Computed values

N12 predicts that a neutral Sb-on-As antisite in Ga4AsSb3 in P-4m2 (32-atom cell, from the pure elements) (remark: doubtful: it includes the strain energy of another functional's geometry) has a defect formation energy of 0.22 eV.

DFT-LDA predicts that a neutral O interstitial in Zn6SSe5 in Pmm2 (24-atom cell, from the pure elements) (remark: doubtful: it includes the strain energy of another functional's geometry) has a defect formation energy of -0.51 eV.

r2SCAN meta-GGA predicts that a neutral Si vacancy in ZrNi2Si2 in I4/mmm (Si-rich) has a defect formation energy of 3.00 eV.

DFT (PBEsol) predicts that neutral Bi_Sn in monoclinic In5Sn2Bi4 in P2/m (33-atom cell, from the pure elements) has a defect formation energy of 0.05 eV.

r2SCAN meta-GGA gives neutral Si_Mn (14-fold site) in trigonal MnFeSi in P3m1 (36-atom cell, from the pure elements) (remark: not the ground state; doubtful) a defect formation energy of -0.11 eV.

DFT (PBEsol) predicts that neutral Sc_Cu in tetragonal Sc4ZrCu in P4/mmm (24-atom cell, from the pure elements) has a defect formation energy of 1.63 eV.

r2SCAN meta-GGA gives neutral V_F in monoclinic Ba2SrCu3F14 in C2/c (site 8f at 0.25 0.45 0.43, F-rich) a defect formation energy of 2.26 eV.

MACE-MPA-0 (machine-learned potential) predicts that neutral V_Nb in orthorhombic ordered Ta0.5Nb0.5Ru2Rh in Pmm2 (32-atom cell, from the pure elements) has a defect formation energy of 4.05 eV.

PET-OMat-S (machine-learned potential) gives neutral V_Fe (site 4 of 4) in rhombohedral Fe7Co in R-3m (32-atom cell, Co-rich) a defect formation energy of 2.25 eV.

r2SCAN meta-GGA gives neutral V_Mn in orthorhombic Mn2Pt5Ga in Pbam (Mn-rich) a defect formation energy of 2.39 eV.

r2SCAN meta-GGA gives a neutral O vacancy in TaBO4 in I41/amd (O-rich) a defect formation energy of 6.06 eV.

r2SCAN meta-GGA predicts that neutral Ga_Y in tetragonal Y2Ir4GaGe3 in P-4m2 (30-atom cell, from the pure elements) has a defect formation energy of 3.84 eV.

r2SCAN meta-GGA predicts that neutral V_Ag in delafossite AgRhO2 in R-3m (Ag-rich) has a defect formation energy of 0.87 eV.

AM05 gives neutral V_Ba in cubic NaBaHgBi in F-43m (32-atom cell, from the pure elements) (remark: doubtful: it includes the strain energy of another functional's geometry) a defect formation energy of 3.90 eV.

DFT-LDA predicts that neutral As_Al (next to 2 As and 2 P) in monoclinic ordered In0.5Al0.5P0.375As0.625 in Cm (32-atom cell, from the pure elements) (remark: doubtful: it includes the strain energy of another functional's geometry) has a defect formation energy of 2.29 eV.

HSE06 hybrid DFT gives neutral H_i in rhombohedral RbTlC2O6 in R-3 (30-atom cell, from the pure elements) a defect formation energy of 0.11 eV.

r2SCAN meta-GGA gives neutral V_S (next to 3 Cu and 1 In) in rhombohedral copper indium sulfide in R3m (28-atom cell, from the pure elements) a defect formation energy of 1.24 eV.

r2SCAN meta-GGA predicts that neutral V_La in orthorhombic La3NbO7 in Cmcm (La-rich) has a defect formation energy of 12.05 eV.

MACE-MPA-0 (machine-learned potential) gives neutral V_Sb (site 3 of 5) in triclinic ordered Ga0.4Al0.6P0.5Sb0.5 in P1 (40-atom cell, from the pure elements) a defect formation energy of 2.44 eV.

PET-OMat-S (machine-learned potential) predicts that a neutral Ag vacancy in Zr6AgIn in Pm-3 (32-atom cell, from the pure elements) has a defect formation energy of 2.55 eV.

DFT-LDA gives neutral S_i in orthorhombic Y3AsS2 in Immm (30-atom cell, from the pure elements) (remark: doubtful: it includes the strain energy of another functional's geometry) a defect formation energy of 0.15 eV.

DFT (PBEsol) predicts that neutral V_Mg in monoclinic Na2MgZrSe4 in P2/m (32-atom cell, from the pure elements) has a defect formation energy of 4.49 eV.

r2SCAN meta-GGA gives neutral V_S (site 1 of 2) in orthorhombic Zn7S3Te4 in Imm2 (28-atom cell, from the pure elements) a defect formation energy of 3.86 eV.

r2SCAN meta-GGA gives neutral V_O in pyrite-type zinc peroxide (O-rich) a defect formation energy of 0.64 eV.

BLYP predicts that neutral V_Pd in orthorhombic Cs2PdH2 in Pnnm (30-atom cell, from the pure elements) (remark: doubtful: it includes the strain energy of another functional's geometry) has a defect formation energy of 1.14 eV.

HSE06 hybrid DFT gives neutral H_i in monoclinic ordered Sn0.25Ge0.75Te in Pm (32-atom cell, from the pure elements) (remark: doubtful: it includes the strain energy of another functional's geometry) a defect formation energy of 1.17 eV.

r2SCAN meta-GGA gives neutral V_Ag in trigonal Ag2Cr2TiSe6 in P-31m (Ag-rich) a defect formation energy of -0.13 eV.

SCAN predicts that neutral V_Cd (site 5 of 6) in rhombohedral MgCd6Se6Te in R3m (42-atom cell, from the pure elements) (remark: doubtful: it includes the strain energy of another functional's geometry) has a defect formation energy of 3.82 eV.

MACE-MPA-0 (machine-learned potential) predicts that a neutral vanadium-on-Ga antisite in tetragonal VRh2Ga in P4/mmm (32-atom cell, from the pure elements) has a defect formation energy of 0.93 eV.

r2SCAN meta-GGA gives a neutral Au vacancy in Au in Im-3m (Au-rich) a defect formation energy of 0.48 eV. Experiment gives Au (fcc, Fm-3m) a vacancy formation energy of 0.95 eV.

r2SCAN meta-GGA gives a neutral In vacancy in MnAgIn2Se4 in I-42m (32-atom cell, from the pure elements) a defect formation energy of -0.51 eV.

r²SCAN+SOC predicts that neutral Ge_i in tetragonal Ca2Ir3PdGe4 in P-4m2 (30-atom cell, from the pure elements) (remark: doubtful: it includes the strain energy of another functional's geometry) has a defect formation energy of 2.19 eV.